DFT results

crystal	symmetry	method	remark	result
Cu2HgGeTe4	No. 31	PET-OMAD-S+D3(BJ) (machine-learned potential)	-	cell volume (16 atoms) 433.3 Å³
K3RbCdP2	R3m	GGA-PBEsol	-	cell volume (hexagonal axes) 760.5 Å³; number of atoms in the cell 21; volume per atom 36.22 Å³
Y3Sb2Se	No. 164	WC	-	cell volume (Z = 1) 161.9 Å³
Sr2ZrTiO6	No. 25	r²SCAN	-	cell volume 133.0 Å³; number of formula units Z 1; volume per atom 13.30 Å³
Rh2CuAl5	Pm	r²SCAN	-	cell volume (Z = 1) 111.9 Å³; volume per atom 13.98 Å³
KTl3MnV2TeO12	No. 1	r2SCAN+rVV10	-	cell volume 314.6 Å³; number of formula units Z 1; volume per atom 15.73 Å³
NaVSe2	R-3m	r²SCAN	-	cell volume (hexagonal axes, 12 atoms) 252.5 Å³; volume per atom 21.04 Å³
ordered PbS0.5Te0.5	No. 166	r²SCAN	-	cell volume (hexagonal axes, 12 atoms) 366.0 Å³
TaAu2	No. 139	optB88-vdW	-	cell volume 105.8 Å³; number of formula units Z 2
Y4In3GaAl8	No. 139	MACE-MPA-0 (machine-learned potential)	-	cell volume (32 atoms) 666.4 Å³
Ni6ZnCdO14	R3	GAM	-	cell volume (hexagonal axes, 66 atoms) 764.7 Å³
Cu6Br5Cl	No. 157	PET-OMAD-S (machine-learned potential)	-	cell volume (Z = 1) 254.6 Å³
ThMnCoAs2	No. 139	r²SCAN	-	cell volume (Z = 4) 356.0 Å³; volume per atom 17.80 Å³
Cu6Al19S32	P-42m	r²SCAN	-	cell volume (57 atoms) 1143 Å³
cassiterite (SnO2)	-	GGA-PBEsol	-	cell volume 73.06 Å³; number of formula units Z 2
NaAgBaFeV2O8	P3m1	r²SCAN	-	cell volume (14 atoms) 181.0 Å³; volume per atom 12.93 Å³
Al32PN31	No. 215	r²SCAN	-	cell volume 683.5 Å³; number of atoms in the cell 64
Ba3GeO5	No. 215	rigid-ion Morse (force field)	-	cell volume 179.3 Å³; number of atoms in the cell 9; volume per atom 19.92 Å³
Ti2VZn	No. 65	SevenNet-l3i5 (machine-learned potential)	doubtful: it relaxed to a cell whose proportions differ from the given one's by over 8%	cell volume 122.8 Å³; number of formula units Z 2; volume per atom 15.36 Å³
Pb2ZrTiO6	No. 38	GGA-PBEsol	-	cell volume (20 atoms) 269.4 Å³
Pb3Si2C3	No. 156	GGA-PBE	-	cell volume 153.3 Å³; number of atoms in the cell 8; volume per atom 19.16 Å³
Sn2SiGe3	No. 156	r2SCAN+rVV10	-	cell volume 313.1 Å³; number of atoms in the cell 12; volume per atom 26.09 Å³
ordered Cd0.375Zn0.625S	No. 156	GGA-PBE	-	cell volume 353.4 Å³; number of atoms in the cell 16; volume per atom 22.09 Å³
Ti4N3Cl2	No. 164	vdW-DF3-opt2	-	cell volume (Z = 1) 110.9 Å³